First-principles data

1. SrB$_{2}$Se$_{4}$ (Cccm, no. 66): r²SCAN unit cell volume (28 atoms) 638.4 Å³
2. TmZr2Pt2AgSn3 (P3m1): r2SCAN+rVV10 unit cell volume 199.4 Å³, number of formula units Z 1
3. TaGaOBr3Cl (P1): rev-vdW-DF2 unit cell volume 355.1 Å³, number of atoms in the cell 14, volume per atom 25.37 Å³
4. MgTi$_{2}$O$_{4}$ (R3m, no. 160): r²SCAN unit cell volume (hexagonal axes) 457.4 Å³, number of formula units Z 6
5. TiMo$_{2}$B$_{2}$ (P4/mbm, no. 127): r²SCAN unit cell volume (Z = 2) 112.4 Å³
6. PdNiAu$_{2}$Sn$_{4}$ (P$\bar{3}$m1, no. 164): vdW-DF-C09 unit cell volume 163.7 Å³, number of formula units Z 1, volume per atom 20.47 Å³
7. BaSbO3 (C2/m): DFT-LDA unit cell volume 300.2 Å³, number of formula units Z 4
8. lithium gallate (Cm, no. 8): HSE unit cell volume 428.8 Å³, number of atoms in the cell 40, volume per atom 10.72 Å³
9. LiIn2Te3I (Cm): r²SCAN unit cell volume (14 atoms) 515.9 Å³
10. Ta6HfSiC4 (P-6m2): GGA-PBE unit cell volume 164.7 Å³, number of formula units Z 1
11. O3-sodium cobalt oxide (R$\bar{3}$m, no. 166): PET-OMAD-S (machine-learned potential) unit cell volume (hexagonal axes) 111.6 Å³, number of atoms in the cell 12, volume per atom 9.299 Å³
12. CaMn$_{4}$Al$_{8}$ (I4/mmm, no. 139): r²SCAN unit cell volume (Z = 2) 415.0 Å³